DFT results

Crystal  Symmetry  Theory  Remark  Result
HfZr4Cu  P4/mmm  PET-MAD-S 1.6 (machine-learned potential)  -  volume of the unit cell 127.0 Å³; number of atoms in the cell 6
V2NiGa  P4/mmm  DFT (r2SCAN)  -  volume of the unit cell 51.12 Å³; number of formula units Z 1
BaIrZnGa2  No. 123  DFT (r2SCAN)  -  volume of the unit cell (5 atoms) 114.0 Å³
AgO  P21/c  DFT (r2SCAN)  -  volume of the unit cell 108.2 Å³; number of atoms in the cell 8; volume per atom 13.53 Å³
RbCsZn2As2  No. 164  hybrid DFT (HSE06)  -  volume of the unit cell 180.6 Å³; number of atoms in the cell 6; volume per atom 30.10 Å³
half-Heusler YNiSb  -  DFT (PBE)  -  volume of the unit cell (12 atoms) 258.4 Å³; volume per atom 21.53 Å³
Hf6PtAu  Pm-3  DFT (r2SCAN)  -  volume of the unit cell (Z = 1) 158.3 Å³
La3Co4Ge2Si2  No. 139  DFT (r2SCAN)  -  volume of the unit cell 416.9 Å³; number of atoms in the cell 22; volume per atom 18.95 Å³
diamond cubic silicon  -  DFT (PBE)  -  volume of the unit cell 163.5 Å³; number of atoms in the cell 8; volume per atom 20.44 Å³
platinum ditelluride  No. 164  r²SCAN+D3(BJ)  -  volume of the unit cell 74.40 Å³; number of atoms in the cell 3
CuAgIn2S4  No. 40  SevenNet-0+D3(BJ) (machine-learned potential)  -  volume of the unit cell 722.8 Å³; number of atoms in the cell 32
Cs2SrMnI4Br2  No. 139  r²SCAN+rVV10  -  volume of the unit cell (Z = 2) 826.2 Å³
Ga4Al4TeSe7  P3m1  rev-vdW-DF2  -  volume of the unit cell 411.4 Å³; number of atoms in the cell 16; volume per atom 25.71 Å³
powellite (calcium molybdate)  -  r²SCAN+D3  -  volume of the unit cell 306.5 Å³; number of formula units Z 4
RbCaSbI6  P312  DFT (LDA)  doubtful: it relaxed to a cell whose proportions differ from the given one's by over 8%  volume of the unit cell (9 atoms) 382.9 Å³
MoZn7  Fm-3m  DFT (r2SCAN)  -  volume of the unit cell 458.2 Å³; number of atoms in the cell 32; volume per atom 14.32 Å³
BaNaBiTe3  P21/m  DFT (r2SCAN)  -  volume of the unit cell (Z = 2) 428.9 Å³; volume per atom 35.74 Å³
ThScAs  I4/mmm  DFT (r2SCAN)  -  volume of the unit cell 288.6 Å³; number of formula units Z 4; volume per atom 24.05 Å³
InAlAsSb  No. 25  AM05  -  volume of the unit cell (8 atoms) 228.5 Å³
5H-BaCrO3  No. 164  DFT (r2SCAN)  not the ground state  volume of the unit cell (Z = 5) 314.1 Å³; volume per atom 12.56 Å³
Y2MgTe4  No. 74  r²SCAN+rVV10  -  volume of the unit cell 893.2 Å³; number of formula units Z 4; volume per atom 31.90 Å³
Sn3CSi12  I-4m2  GFN1-xTB (tight binding)  -  volume of the unit cell (Z = 2) 690.6 Å³; volume per atom 21.58 Å³
Al6BAs7  No. 160  GFN1-xTB (tight binding)  -  volume of the unit cell (hexagonal axes, 42 atoms) 859.7 Å³; volume per atom 20.47 Å³
lithium phosphide  No. 160  LAK  -  volume of the unit cell (hexagonal axes, Z = 9) 520.6 Å³; volume per atom 14.46 Å³
Mg6SeTe5  No. 146  BEEF-vdW  -  volume of the unit cell (hexagonal axes) 1205 Å³; number of formula units Z 3
SnP2S7  No. 5  DFT (r2SCAN)  -  volume of the unit cell (20 atoms) 558.2 Å³
trigonal GST-225  -  r²SCAN+D4  -  volume of the unit cell (9 atoms) 270.4 Å³
MnPdNi4  No. 216  vdW-DF-cx  -  volume of the unit cell (24 atoms) 282.6 Å³; volume per atom 11.78 Å³
SiC  Pmma  DFT (r2SCAN)  -  volume of the unit cell (Z = 2) 42.51 Å³
YCI  No. 12  PBE+D3(BJ)  -  volume of the unit cell 286.0 Å³; number of atoms in the cell 12
UGeS  No. 129  DFT (r2SCAN)  -  volume of the unit cell 126.9 Å³; number of formula units Z 2
SrRhPb3  P4/nmm  DFT (PBEsol)  -  volume of the unit cell 281.4 Å³; number of atoms in the cell 10